Crystal	Space group	Case	Theory	Remark	Defect formation energy at mid-gap [eV]
CaIn2S4	Cccm	N on S's site, site 8l at 0.21 0.93 0, in the growth that favours it most	r2SCAN with HSE06 band edges	further charges may be stable	3.07